Simulation summary

crystal; symmetry; case; theory; remark; result
LaCoGe2; Cmcm; -; r²SCAN; -; "largest atomic moment 1.05 μB; magnetisation 0.00 T; size of the spin polarisation at Fermi level 0.00 %; lead of parallel spins over the best other order -33 meV per magnetic atom"
InGa4Al3As8; R3m; -; PET-OMat-S (machine-learned potential); -; "lowest optical phonon at the zone centre (negative if imaginary) 28.75 cm⁻¹; mean lattice thermal conductivity at 300 K 15.88 W/(m K); lattice thermal conductivity across the c axis at 300 K 19.37 W/(m K); lattice thermal conductivity along the c axis at 300 K 8.916 W/(m K); mean lattice thermal conductivity at 300 K with a single isotope of each element 16.01 W/(m K)"
Ir2AuZn3; Cmmm; -; r²SCAN; -; computed band gap 0.0 eV
TaO2; Pbca; -; r²SCAN; -; "bulk over shear modulus 2.11; longitudinal sound speed 5.92 km/s; transverse sound speed 3.19 km/s; mean sound speed 3.56 km/s; Debye temperature 468 K; minimum lattice thermal conductivity 1.3 W/(m K)"
Cd2SnSiP4; I-4; -; r²SCAN+rVV10; -; volume 23 Å³/atom
Nb2FeB2; P4/mbm; -; r²SCAN; -; bulk modulus 247 GPa
C10H17Cl3CuN4O; P-1; -; r²SCAN+rVV10; -; electron mass (along c) 20 m_e
SrCu4P2; P42/mnm; -; r²SCAN; -; computed band gap 0.0 eV
LiAsF6; R-3; -; r²SCAN; -; computed band gap 6.7 eV
BaLaNiNbO6; P1; -; r²SCAN+U; -; "field gradient Vzz (Ba) -6.67 ×10²¹ V/m²; field gradient's asymmetry (Ba) 0.28; quadrupole coupling size (Ba) 38.0 MHz; highest NQR line (Ba) 19.3 MHz; field gradient Vzz (La) -10.0 ×10²¹ V/m²; field gradient's asymmetry (La) 0.20"
ordered Rb0.4Li0.6Cl; Immm; -; r²SCAN; -; distance to the next valence band 0.11 eV
Th2N2Te; I4/mmm; -; r²SCANh; without LO-TO splitting; top optical phonon 545 cm-1
ordered Mg0.5Cd0.5O; R-3m; biaxially strained by +2% in the (0001) plane; DD-PBE0; -; computed band gap 3.0 eV
ScPt4ZnGa2; P4/mmm; -; r²SCAN; -; states at the Fermi level 0.26 per eV per atom
InSi2HS; P3m1; -; TASK; -; mean electron mass 0.34 m_e
CaMg(AsO4)F; C2/c; -; HSE06; -; computed band gap 6.3 eV